Simulation summary

Ba₅TeSe₄ (001) [#71] (outermost layer half a plane of BaTe, subsurface Se, from the bulk band edges) was studied in r2SCAN+rVV10, where its E_vac − E_VBM equals 5.0 eV.